First-principles data

MgSbAsO<sub>6</sub> (space group P-31c), at 300 K | r²SCAN | wavenumber below which vibrational modes carry 50% of the heat current: 93 cm⁻¹ | wavenumber below which vibrational modes carry 90% of the heat current: 220 cm⁻¹